First-principles data

formula & space group & theory & result \\
\hline
CoO$_5$Rb$_6$Zn & Cm & r²SCAN+U & conventional cell volume (Z = 2) 579.5 Å³ \\
NbRuSi & Pnma & PET-OMat-S (machine-learned potential) & conventional cell volume 180.1 Å³; number of atoms in the cell 12; volume per atom 15.01 Å³ \\
BC$_4$Zr$_5$ & I4/m & DFT-r2SCAN & conventional cell volume 267.2 Å³; number of atoms in the cell 20 \\
CdFe2SiP & I4mm & MACE-MPA-0 (machine-learned potential) & conventional cell volume (Z = 2) 139.6 Å³ \\
AsIr$_2$SbSe$_2$ & P2$_1$ & DFT-PBEsol & conventional cell volume (12 atoms) 223.4 Å³ \\
GeHf$_6$Sn$_2$ & P$\bar{6}$2m & DFT-PBEsol & conventional cell volume 186.0 Å³; number of atoms in the cell 9; volume per atom 20.66 Å³ \\
N$_4$TaTi$_2$W & P3m1 & MACE-MPA-0 (machine-learned potential) & conventional cell volume 80.34 Å³; number of atoms in the cell 8; volume per atom 10.04 Å³ \\
MoNbSSe$_3$ & P3m1 & rev-vdW-DF2 & conventional cell volume 122.9 Å³; number of formula units Z 1 \\